MgZrPt2Al2 [P-3m1] | r2SCAN | formation energy relative to the convex hull: 68 meV per atom | cohesive energy: 5.29 eV atom⁻¹ | electronic DOS g(EF): 0.45 per eV per atom | γ_band: 6.42 mJ/(mol K²) | ρ: 9.27 g/cm³ | formation energy per atom including spin-orbit coupling: -0.953 eV atom⁻¹
Y2Pd2Zn3 [No. 12] | r2SCAN | formation energy relative to the convex hull: 20 meV per atom | cohesive energy: 3.66 eV atom⁻¹ | electronic DOS g(EF): 0.47 per eV per atom | γ_band: 7.70 mJ/(mol K²) | ρ: 7.43 g/cm³
KSmSe2 [No. 166] | r2SCAN+rVV10 | S_vib at 50 K: 20.4 J/(mol K) | S_vib at 100 K: 62.4 J/(mol K) | S_vib at 200 K: 122.0 J/(mol K) | S_vib at 298 K: 160.0 J/(mol K) | S_vib at 600 K: 228.4 J/(mol K) | S_vib at 1000 K: 279.2 J/(mol K)
Ni3Cu [No. 139] | PBEsol+DMFT | linear specific heat coefficient γ: 59.84 mJ/(mol K²)
chromium titanium aluminum carbide (TiCr2AlC2) [No. 194], pressure: 10 GPa | PBEsol+DMFT | linear specific heat coefficient γ: 13.902 mJ/(mol K²)
LaPd2GeSi [No. 107], lattice fixed to that of LaCu2GeSi | PBEsol+DMFT | linear specific heat coefficient γ: 5.145 mJ/(mol K²)
Ni15Ti4O24 [P-3m1] | r2SCAN+U | S_vib at 50 K: 22 J/(mol K) | S_vib at 100 K: 129 J/(mol K) | S_vib at 200 K: 447 J/(mol K) | S_vib at 298 K: 740 J/(mol K) | S_vib at 600 K: 1380 J/(mol K) | S_vib at 1000 K: 1905 J/(mol K)
ZrTi4N [No. 15] | PBEsol+DMFT at 600 K with a fixed double counting | magnetic-ion character at the poorer band edge in DMFT, set to 0 if gapless or if a wide band determines the gap: 0.00 % | electronic heat capacity coefficient by DMFT: 11.52 mJ/(mol K²)